First-principles data

## ordered GaAs₀.₅Sb₀.₅ (Pmm2, #25)
PET-OMAD-S (machine-learned potential) results
lowest optical-branch frequency at the BZ center (negative for an imaginary mode): 43.47 cm-1
directionally averaged linear coefficient of thermal expansion (CTE) at 300 K: 6.462 ppm/K
Grüneisen constant γ at 300 K: 0.687
constant-pressure heat capacity (Cp) at 300 K: 47.40 J/(mol K)
absolute entropy at 298.15 K: 73.96 J/(mol K)

## La₂Pd₃GaAl₄ (P4̄m2, #115)
r2SCAN meta-GGA results
energy above the hull (EAH): 47 meV atom⁻¹
E_coh: 4.56 eV per atom
total DOS at the Fermi energy: 0.61 per eV per atom
band-structure Sommerfeld coefficient γ_band: 14.4 mJ/(mol K²)
calculated density: 6.46 g cm⁻³

## V₂In (I4/mmm, #139), +3% uniaxial strain along [001]
PBEsol+DMFT results
linear specific heat coefficient γ: 6.987 mJ/(mol K²)

## BaAu₂O₄ (I4₁/a, #88)
r2SCAN meta-GGA results
heat capacity C_v at 50 K: 37.1 J/(mol K)
heat capacity C_v at 100 K: 72.1 J/(mol K)
heat capacity C_v at 200 K: 114.8 J/(mol K)
heat capacity C_v at 298 K: 139.3 J/(mol K)
heat capacity C_v at 600 K: 163.8 J/(mol K)
heat capacity C_v at 1000 K: 170.8 J/(mol K)